Within PBE+D3(BJ), Ag3AuIn4N4I4 in C2 is found to have a cell volume of 786.3 Å³ and a number of formula units Z of 2.
silver(I) selenide in Cmcm was studied in r2SCAN meta-GGA, where its cell volume (12 atoms) equals 230.9 Å³ and its volume per atom equals 19.24 Å³.
Tl3Sm2TbS6 in C2/m was studied in r2SCAN+rVV10, where its cell volume (Z = 2) equals 636.7 Å³.
Sn5Ge11 in P3m1 was studied in DFT-LDA, where its cell volume equals 403.2 Å³, its number of formula units Z equals 1 and its volume per atom equals 25.20 Å³.
Mn3CoSi4 in R3 was studied in DFT (PBEsol), where its cell volume (hexagonal axes, Z = 3) equals 263.3 Å³ and its volume per atom equals 10.97 Å³.
Within SevenNet-0 (machine-learned potential), La2HfO5 in C2/c is found to have a cell volume of 494.0 Å³ and a number of formula units Z of 4.
tetragonal iron disilicide was studied in HSE06 hybrid DFT, where its cell volume equals 36.02 Å³ and its number of atoms in the cell equals 3.
In3As2P in Cm was studied in PET-OMat-S (machine-learned potential), where its cell volume (12 atoms) equals 342.5 Å³ and its volume per atom equals 28.55 Å³.
HfMnRu2 in P4/mmm was studied in MACE-MPA-0 (machine-learned potential), where its cell volume (4 atoms) equals 60.96 Å³.
TaCrN2 in Pmm2 was studied in DFT (PBE), where its cell volume equals 38.53 Å³ and its number of atoms in the cell equals 4.
Within vdW-DF3-opt2, PbSc2HfO6 in R3 is found to have a cell volume (hexagonal axes) of 390.7 Å³ and a number of formula units Z of 3.
MgNi2O3 in C2/m was studied in HSE06 hybrid DFT, where its cell volume equals 109.6 Å³ and its number of atoms in the cell equals 12.
Within r2SCAN meta-GGA, BaPd5Bi3 in Cmcm is found to have a cell volume (Z = 4) of 842.8 Å³.
Within MACE-MPA-0 (machine-learned potential), Sc2Pd3In2 in R-3m is found to have a cell volume (hexagonal axes) of 407.6 Å³ and a number of atoms in the cell of 21.
Within DFT-LDA, L11 NiCu in R-3m is found to have a cell volume (hexagonal axes, 6 atoms) of 62.52 Å³ and a volume per atom of 10.42 Å³.
Mg2VPd9 in P4/mmm was studied in r2SCAN meta-GGA, where its cell volume (Z = 1) equals 179.3 Å³.
Within r2SCAN meta-GGA, Cs2LiNF6 in Fm-3m is found to have a cell volume (Z = 4) of 601.6 Å³.
Within r2SCAN meta-GGA, Na4CdTl3 in P-4m2 is found to have a cell volume of 203.3 Å³ and a number of formula units Z of 1.
ZnInON in Pca21 was studied in r2SCAN+rVV10, where its cell volume (16 atoms) equals 217.3 Å³.
Co10Pd5Ni in Pm was studied in DFT (PBEsol), where its cell volume equals 190.1 Å³ and its number of formula units Z equals 1.
C24H24N2O2 in P-1 was studied in r2SCAN+rVV10, where its cell volume (52 atoms) equals 460.2 Å³.
In4AlGaP2As4 in Cm was studied in r2SCAN meta-GGA, where its cell volume equals 615.6 Å³ and its number of formula units Z equals 2.
Within r2SCAN meta-GGA, Cs3Li5Ge2 in P-3m1 is found to have a cell volume of 360.8 Å³ and a number of formula units Z of 1.
Pb3S2Se in I4/mmm was studied in DFT-LDA, where its cell volume equals 304.1 Å³, its number of atoms in the cell equals 12 and its volume per atom equals 25.34 Å³.
RhIr3S6 in Pc was studied in r2SCAN meta-GGA, where its cell volume equals 315.8 Å³ and its number of formula units Z equals 2.
Within PET-OMAD-S (machine-learned potential), GaAl7P8 in P3m1 is found to have a cell volume of 327.0 Å³ and a number of formula units Z of 1.
Within MEAM (force field), MnFe in Cmcm is found to have a cell volume of 194.5 Å³ and a number of formula units Z of 8.
Within HSE06 hybrid DFT, RuCo3 in R-3m is found to have a cell volume (hexagonal axes) of 147.9 Å³ and a number of formula units Z of 3.
Within HSE06 hybrid DFT, SrInSnH in P3m1 is found to have a cell volume of 99.22 Å³ and a number of formula units Z of 1.
Within DFT (PBEsol), bcc copper is found to have a cell volume of 23.00 Å³ and a number of atoms in the cell of 2.
Within HSE06 hybrid DFT, Ti2Au2Cu2InAl in P-4m2 is found to have a cell volume (8 atoms) of 126.9 Å³.
Within r2SCAN meta-GGA, defect chalcopyrite HgAl2Te4 is found to have a cell volume (Z = 2) of 461.4 Å³.